Computed values

[HSE06] Y2MnSbO7 (Imma): calculated minimum direct band gap = 1.79 eV, bandgap calculated with spin–orbit coupling (SOC) = 1.79 eV
[r2SCAN] AgRhMo2O8 (P-3m1): minimum molybdenum–oxygen bond distance d_min = 1.72 Å, minimum rhodium–oxygen bond distance d_min = 1.99 Å, minimum silver–oxygen bond distance d_min = 2.54 Å
[HSE06] CsTaN2 (I-42d): magnetic moment = 0.00 μB per atom
[r2SCAN] Sr3Cu3(PO4)4 (P2_1/c): conduction-band effective mass = 22.00 m_e
[UppASD on a fit to orders in HSE06] Ruddlesden–Popper Sr2FeO3F: Néel point adopted for the spin-dynamics calculation = 431 K, highest magnon frequency at room temperature = 16.5 THz, highest-energy magnon linewidth at room temperature = 2.0 THz
[r2SCAN] SrIrF6 (C2/m): calculated VBM–CBM gap = 0.56 eV
[r2SCAN+rVV10] MgMnTe2 (P-4m2): formation energy = -0.78 eV atom⁻¹
[r2SCAN+rVV10] LuInN2 (R-3m): formation energy = -1.07 eV atom⁻¹
[r2SCAN] Zr6ZnAl (P4/mmm): minimum zirconium–aluminum bond distance d_min = 3.08 Å, minimum zirconium–zinc bond distance d_min = 3.08 Å, d_NN(Zr–Zr) = 3.08 Å
[r2SCAN] AgScV2O7 (C2): specific isochoric heat capacity c_v at T = 298 K = 0.561 kJ/(kg K)
[HSE12] NbMoWReSe8 (Pmm2), under biaxial strain of +1.5% in the (010) plane: electronic DOS in a window of about ±0.4 eV centered on the Fermi energy = 0.234 states/eV per atom
[HSE06] Ba3MgNb2O9 (P-3m1), F_O, crystallographic site 6i, (x, y, z) = (0.17, 0.83, 0.67) (remark: further charges may be stable): donor level (1+/0) above E_v = 3.96 eV, donor level (1+/0) below E_c = 0.31 eV
[r2SCAN] ZrMnSi (P-62m): absorptive part of the interband relative permittivity at 3 eV = 14, absorptive part of the interband relative permittivity at 5 eV = 10
[r2SCAN] MgHfIn (P63/mmc): unscreened free-electron (Drude) plasma energy = 3.44 eV, lowest of the three principal unscreened plasma energies = 2.18 eV, first (lowest) plasmon energy = 13.10 eV, solar absorptance α_s (opaque) = 45 %, visible transmittance T_vis at a film thickness of 10 nm = 19 %, spectral width of the hyperbolic regime = 0.00 eV
[r2SCAN+U] AlMoO(PO4)2 (P4/ncc): formation energy = -2.59 eV atom⁻¹
[r2SCAN] KOs(PO4)2 (R-3), 189Os Mössbauer spectrum: δ(Os) relative to the ¹⁸⁹Ir source = 0.25 mm/s
[r2SCAN] MgHgS2 (P3m1): convex hull distance ΔE_hull = 89 meV atom⁻¹, cohesive energy E_c = 2.89 eV atom⁻¹, crystal density = 5.54 g/cm³, E_form (SOC) = -0.874 eV atom⁻¹
[r2SCAN] ZrMo6S8 (P1): bulk modulus B = 96 GPa
[r2SCAN+rVV10 with HSE06 band edges] W(110) on ZrO2(111) (baddeleyite structure): E_c − E_F at the interface = 1.34 eV
[G0W0 with spin-orbit coupling] Ga2GeTe (Pmc2_1): calculated VBM–CBM gap = 0.87 eV
[r2SCAN] Mg2SnS4 (Pnma), T = 300 K: force from third-order IFCs as % of that from second-order IFCs at classical thermal displacements = 18, four-phonon share of heat-carrying phonon scattering in per cent = 6, coherence contribution to lattice thermal conductivity in percent = 11
[r2SCAN] BaAcPd2P2 (P-3m1): resistivity–mean free path product along the worst axis = 902 ×10⁻¹⁶ Ω m²
[r2SCAN] NiPdGe2 (P2_1/m): unscreened free-electron (Drude) plasma energy = 4.99 eV, lowest of the three principal unscreened plasma energies = 4.60 eV, first (lowest) plasmon energy = 18.21 eV, solar absorptance α_s (opaque) = 42 %, visible transmittance T_vis at a film thickness of 10 nm = 21 %, spectral width of the hyperbolic regime = 0.00 eV
[r2SCAN] Y3Zn2In2 (C2/m): R(450 nm) = 36 %, R(550 nm) = 43 %, R(633 nm) = 53 %, R(650 nm) = 54 %